First-principles data

[r²SCAN+rVV10] tetragonal GeO2(100) with an orthorhombic CuTe(001) overlayer (remark: this method failed a lab check: work of separation): work of separation = 0.276 J/m²
[r²SCAN+rVV10] Pnma Sr2Sn(001) on Pm-3m TlBr(100): work of separation = 0.97 J/m², shortest distance across = 2.94 Å
[r²SCAN+rVV10] orthorhombic AgCu2PS4(110) with a cubic Ta(110) overlayer (remark: this method failed a lab check: work of separation): work of separation = 3.21 J/m²
[r²SCAN+rVV10] tetragonal Li2CN2(101) with a rhombohedral BaGeF6(01-12) overlayer: work of separation = 0.492 J/m², shortest distance across = 1.91 Å, interface dipole = 0.211 eV
[r²SCAN+rVV10] cubic Ta(100) with a cubic V(100) overlayer: work of separation = 4.60 J/m², shortest distance across = 2.52 Å, contact potential = -0.0293 eV
[r²SCAN+rVV10] tetragonal Cu2HgGeS4(001) with a cubic Pt(100) overlayer (remark: this method failed a lab check: work of separation): work of separation = 1.79 J/m²
[r²SCAN+rVV10] cubic MgAl2O4(110) with a cubic SrTiO3(110) overlayer: work of separation = 2.72 J/m², shortest distance across = 1.81 Å, interface dipole = -0.314 eV
[r²SCAN+rVV10] tetragonal AgGaSe2(110) with a cubic ScSb(100) overlayer (remark: this method failed a lab check: work of separation): work of separation = 0.76 J/m²
[r²SCAN+rVV10] Pnnm In4Se3(100) on I-42d AgAlS2(110): work of separation = 1.06 J/m², shortest distance across = 2.41 Å, interface dipole = 0.00 eV
[r²SCAN+rVV10] rhombohedral KLaTe2(01-12) with a rhombohedral BaGeF6(11-20) overlayer, coincidence cell 2: work of separation = 0.253 J/m², shortest distance across = 2.58 Å, interface dipole = -0.733 eV
[r²SCAN+rVV10] Ni(111)/Pb-terminated PbTiO3(100) stack (remark: this method failed a lab check: a work of adhesion's change between two substrates): work of separation = 1.14 J/m², work of adhesion (at most twice the metal's surface energy) = 1.14 J/m², contact angle = 123 degrees
[r²SCAN+rVV10] rhombohedral KNdS2(10-14) with a hexagonal LaSeF(10-10) overlayer: work of separation = 0.69 J/m², shortest distance across = 2.29 Å, interface dipole = 0.36 eV